Formula  Space group  Functional  Result
Co1 Hf1 Sc1 Si2  C2/m  r²SCAN  Fermi-level DOS including spin-orbit effects 0.41 per eV per atom; cohesive energy per atom with spin-orbit coupling (SOC) 5.62 eV per atom
Ba2AgAu4Sb3  P-4m2  r2SCAN+rVV10  Fermi-level DOS including spin-orbit effects 0.27 per eV per atom
BaPdZnSn2  P4/nmm  r²SCAN  Fermi-level DOS including spin-orbit effects 0.41 per eV per atom
Ag1 Au6 Sn8  R-3  r²SCAN  Fermi-level DOS including spin-orbit effects 0.35 per eV per atom
IrGe13Si17P  Pm  r²SCAN  Fermi-level DOS including spin-orbit effects 0.08 per eV per atom
In1 Ir1 Mg1  Pmmm  r²SCAN  Fermi-level DOS including spin-orbit effects 0.32 per eV per atom
B5 Ir3 Mo2  Imm2  r²SCAN  Fermi-level DOS including spin-orbit effects 0.32 per eV per atom
Ir1 Ni1 Sc1 Si2  I-4m2  r²SCAN  Fermi-level DOS including spin-orbit effects 0.46 per eV per atom; cohesive energy per atom with spin-orbit coupling (SOC) 5.75 eV per atom
Au1 Fe2 V2  P4/mbm  r²SCAN  Fermi-level DOS including spin-orbit effects 0.68 per eV per atom
Ir5ZnIn2B2  P4/mbm  r²SCAN  Fermi-level DOS including spin-orbit effects 0.14 per eV per atom
Ce1 Na3 Pa2 Te6  C2/m  r2SCAN+rVV10  Fermi-level DOS including spin-orbit effects 0.83 per eV per atom
Ir1 Nb4 Se10  P-1  r2SCAN+rVV10  Fermi-level DOS including spin-orbit effects 0.36 per eV per atom